Computed values

compound  space group  theory  remark  result
AgCd2GaTe4  I-42m  r²SCAN+SOC  The undoped crystal's own electrons and holes change the coefficient by 10 μV/K or more up to 10¹⁸ per cm³ at 900 K, and the second set's often at heavier doping and lower temperature too. Those values hang on the gap, and on giving electrons and holes the same relaxation time. r2SCAN usually makes a gap too narrow. HSE06 gives these bands a gap of 1.18 eV  Seebeck coefficient S of the undoped material at 600 K -467 μV K⁻¹; Seebeck coefficient S of the undoped material at 900 K -305 μV K⁻¹
In2SnTe  I-42d  r²SCAN+SOC  The undoped crystal's own electrons and holes change the coefficient by 10 μV/K or more up to 10¹⁹ per cm³ at 300 K, up to 10¹⁹ at 600 K and up to 10²⁰ at 900 K, and the second set's often at heavier doping and lower temperature too. Those values, of which some even have their sign reversed, hang on the gap, and on giving electrons and holes the same relaxation time. r2SCAN usually makes a gap too narrow. HSE06 gives these bands a gap of 0.19 eV  Seebeck coefficient S of the undoped material at 300 K -67 μV K⁻¹; Seebeck coefficient S of the undoped material at 600 K -68 μV K⁻¹; Seebeck coefficient S of the undoped material at 900 K -75 μV K⁻¹
Sb₂Se₂S  R3̄m, No. 166  r²SCAN+SOC  The undoped crystal's own electrons and holes change the coefficient by 10 μV/K or more up to 10¹⁸ per cm³ at 300 K, up to 10¹⁹ at 600 K and up to 10²⁰ at 900 K, and the second set's often at heavier doping and lower temperature too. Those values hang on the gap, and on giving electrons and holes the same relaxation time. r2SCAN usually makes a gap too narrow. HSE06 gives these bands a gap of 0.18 eV  undoped a-axis Seebeck coefficient at 300 K -55 μV K⁻¹; Seebeck coefficient along c at zero doping and T = 600 K 77 μV K⁻¹; Seebeck coefficient along c at zero doping and T = 900 K 145 μV K⁻¹
Te  R3̄, No. 148  r²SCAN+SOC  The undoped crystal's own electrons and holes change the coefficient by 10 μV/K or more up to 10¹⁸ per cm³ at 600 K and up to 10²⁰ at 900 K, and the second set's often at heavier doping and lower temperature too. Those values hang on the gap, and on giving electrons and holes the same relaxation time. r2SCAN usually makes a gap too narrow. HSE06 gives these bands a gap of 0.77 eV  undoped a-axis Seebeck coefficient at 300 K -15 μV K⁻¹; undoped a-axis Seebeck coefficient at 600 K 44 μV K⁻¹; undoped a-axis Seebeck coefficient at 900 K 56 μV K⁻¹; Seebeck coefficient along c at zero doping and T = 300 K -9 μV K⁻¹; Seebeck coefficient along c at zero doping and T = 600 K -39 μV K⁻¹; Seebeck coefficient along c at zero doping and T = 900 K -46 μV K⁻¹
IrAsP  P2₁/c, No. 14  HSE06+SOC  -  Seebeck coefficient along the maximum-conductivity direction at zero doping and T = 600 K 820 μV K⁻¹; Seebeck coefficient along the maximum-conductivity direction at zero doping and T = 900 K 594 μV K⁻¹; undoped Seebeck coefficient along the second-best conducting direction at 600 K 751 μV K⁻¹; undoped Seebeck coefficient along the second-best conducting direction at 900 K 556 μV K⁻¹; undoped Seebeck coefficient along the third-best conducting direction at 600 K -64 μV K⁻¹; undoped Seebeck coefficient along the third-best conducting direction at 900 K 3 μV K⁻¹
Ca3Ir(CN)3  P63/m  r²SCAN+SOC  The undoped crystal's own electrons and holes change the coefficient by 10 μV/K or more up to 10¹⁸ per cm³ at 600 K and up to 10¹⁹ at 900 K, and the second set's often at heavier doping and lower temperature too. Those values, of which some even have their sign reversed, hang on the gap, and on giving electrons and holes the same relaxation time. r2SCAN usually makes a gap too narrow. HSE06 gives these bands a gap of 1.43 eV  Seebeck coefficient S of the undoped material at 600 K -558 μV K⁻¹; Seebeck coefficient S of the undoped material at 900 K -418 μV K⁻¹
KAg₂SbS₄  I4̄2m, No. 121  r²SCAN+SOC  The undoped crystal's own electrons and holes change the coefficient by 10 μV/K or more up to 10¹⁹ per cm³ at 900 K, and the second set's often at heavier doping and lower temperature too. Those values hang on the gap, and on giving electrons and holes the same relaxation time. r2SCAN usually makes a gap too narrow. HSE06 gives these bands a gap of 1.28 eV  undoped a-axis Seebeck coefficient at 300 K -322 μV K⁻¹; undoped a-axis Seebeck coefficient at 600 K -166 μV K⁻¹; undoped a-axis Seebeck coefficient at 900 K -110 μV K⁻¹; Seebeck coefficient along c at zero doping and T = 300 K -570 μV K⁻¹; Seebeck coefficient along c at zero doping and T = 600 K -317 μV K⁻¹; Seebeck coefficient along c at zero doping and T = 900 K -222 μV K⁻¹
HfZr2Pd4As4  Pm  HSE06+SOC  -  undoped Seebeck coefficient along the third-best conducting direction at 300 K -10 μV K⁻¹; undoped Seebeck coefficient along the third-best conducting direction at 600 K -9 μV K⁻¹; undoped Seebeck coefficient along the third-best conducting direction at 900 K -6 μV K⁻¹
Tl₂GeS₃  P1̄, No. 2  r²SCAN+SOC  -  Seebeck coefficient S of the undoped material at 900 K -99 μV K⁻¹
Y₅ScN₆  C2/m, No. 12  r²SCAN+SOC  The undoped crystal's own electrons and holes change the coefficient by 10 μV/K or more up to 10¹⁸ per cm³ at 600 K and up to 10¹⁹ at 900 K, and the second set's often at heavier doping and lower temperature too. Those values, of which some even have their sign reversed, hang on the gap, and on giving electrons and holes the same relaxation time. r2SCAN usually makes a gap too narrow. HSE06 gives these bands a gap of 1.05 eV  Seebeck coefficient along the maximum-conductivity direction at zero doping and T = 300 K -457 μV K⁻¹; Seebeck coefficient along the maximum-conductivity direction at zero doping and T = 600 K -231 μV K⁻¹; Seebeck coefficient along the maximum-conductivity direction at zero doping and T = 900 K -155 μV K⁻¹; undoped Seebeck coefficient along the second-best conducting direction at 300 K -454 μV K⁻¹; undoped Seebeck coefficient along the second-best conducting direction at 600 K -230 μV K⁻¹; undoped Seebeck coefficient along the second-best conducting direction at 900 K -154 μV K⁻¹
HoD3-type TbH₃  -  r²SCAN+SOC  The undoped crystal's own electrons and holes change the coefficient by 10 μV/K or more up to 10¹⁹ per cm³ at 300 K, up to 10¹⁹ at 600 K and up to 10²⁰ at 900 K, and the second set's often at heavier doping and lower temperature too. Those values hang on the gap, and on giving electrons and holes the same relaxation time. r2SCAN can close a real gap. In the DFT code and without spin-orbit coupling, HSE06 gives these bands a gap of 0.27 eV  Seebeck coefficient S of the undoped material at 300 K 16 μV K⁻¹; Seebeck coefficient S of the undoped material at 600 K 16 μV K⁻¹; Seebeck coefficient S of the undoped material at 900 K 15 μV K⁻¹
SrAuScTe₃  P2₁/m, No. 11  HSE06+SOC  -  Seebeck coefficient along the maximum-conductivity direction at zero doping and T = 300 K 552 μV K⁻¹; Seebeck coefficient along the maximum-conductivity direction at zero doping and T = 600 K 268 μV K⁻¹; Seebeck coefficient along the maximum-conductivity direction at zero doping and T = 900 K 166 μV K⁻¹; undoped Seebeck coefficient along the second-best conducting direction at 300 K -506 μV K⁻¹; undoped Seebeck coefficient along the second-best conducting direction at 600 K -333 μV K⁻¹; undoped Seebeck coefficient along the second-best conducting direction at 900 K -263 μV K⁻¹